First-principles data

- Ta5Ga3 in I4/mcm, tetragonal, (110) biaxial strain, ε = -0.8%: r2SCAN perpendicular strain ε_⊥ along the (110) normal 0.508 %